{"compound": "trigonal BaAg2S2", "space_group": "No. 164", "system": "non-spin-polarized", "method": "r²SCAN+rVV10", "ΔHf [eV/atom]": -1.05}
{"compound": "monoclinic MnGeCl4", "space_group": "No. 12", "method": "r²SCAN+U+rVV10", "ΔHf [eV/atom]": -1.21}
{"compound": "orthorhombic Y3NiN", "space_group": "No. 63", "method": "r2SCAN meta-GGA", "ΔHf [eV/atom]": -0.83}
{"compound": "triclinic Ca4Pd3PtIn2", "space_group": "No. 1", "method": "r2SCAN meta-GGA", "ΔHf [eV/atom]": -0.83}
{"compound": "NbMoWPt2Si6", "space_group": "P1", "system": "P1 order with 100% unlike pairs", "method": "DFT (PBEsol)", "ΔHf [eV/atom]": -0.39}
{"compound": "hexagonal DyMn6Ge6", "space_group": "No. 191", "method": "r2SCAN meta-GGA", "ΔHf [eV/atom]": -0.29}
{"compound": "tetragonal YScZnAg", "space_group": "No. 99", "method": "TPSS", "remark": "doubtful: it includes the strain energy of another functional's geometry", "ΔHf [eV/atom]": -0.32}
{"compound": "tetragonal Sr4BiAsO", "space_group": "No. 107", "method": "r²SCAN+rVV10", "ΔHf [eV/atom]": -1.81}
{"compound": "cubic Ti6Ga2C", "space_group": "No. 225", "method": "DFT (PBEsol)", "ΔHf [eV/atom]": -0.50}
{"compound": "Pd2AuZn3", "space_group": "P4/mmm", "method": "PET-OMAD-S (machine-learned potential)", "ΔHf [eV/atom]": -0.47}
{"compound": "trigonal Cs2HoLuS4", "space_group": "No. 164", "method": "r²SCAN+rVV10", "ΔHf [eV/atom]": -2.15}
{"compound": "hexagonal LuGaO3", "space_group": "No. 185", "method": "r2SCAN meta-GGA", "ΔHf [eV/atom]": -2.99}
{"compound": "HfNiAl", "space_group": "P-62m", "method": "r2SCAN meta-GGA", "ΔHf [eV/atom]": -0.68}
{"compound": "monoclinic Tl2Cu2USe4", "space_group": "No. 12", "method": "r²SCAN+rVV10", "ΔHf [eV/atom]": -0.79}
{"compound": "Ca4N2ClI", "space_group": "R-3m", "method": "PET-OMat-S+D3(BJ) (machine-learned potential)", "ΔHf [eV/atom]": -1.63}
{"compound": "Cr5Al2C3", "space_group": "R-3m", "method": "BEEF-vdW", "remark": "doubtful: it includes the strain energy of another functional's geometry", "ΔHf [eV/atom]": -0.11}
{"compound": "trigonal NaSr3Ta2O9", "space_group": "No. 164", "method": "MACE-MPA-0 (machine-learned potential)", "ΔHf [eV/atom]": -2.89}
{"compound": "orthorhombic YLuFe2In4", "space_group": "No. 38", "method": "DFT (PBEsol)", "ΔHf [eV/atom]": -0.18}
{"compound": "Sc2Rh", "space_group": "Fd-3m", "method": "r2SCAN meta-GGA", "ΔHf [eV/atom]": -0.71}
{"compound": "Ca4Al6O12S", "space_group": "I-43m", "method": "r2SCAN meta-GGA", "ΔHf [eV/atom]": -3.24}
{"compound": "orthorhombic Ti5Al", "space_group": "No. 65", "method": "r2SCAN meta-GGA", "ΔHf [eV/atom]": -0.16}
{"compound": "orthorhombic Ca4AuInN2", "space_group": "No. 38", "method": "r2SCAN meta-GGA", "ΔHf [eV/atom]": -0.85}
{"compound": "WS3", "space_group": "P4/nmm", "method": "DFT (PBEsol)", "ΔHf [eV/atom]": -0.07}
{"compound": "LaYRh4Ge4", "space_group": "P4/mmm", "method": "r2SCAN meta-GGA", "ΔHf [eV/atom]": -0.96}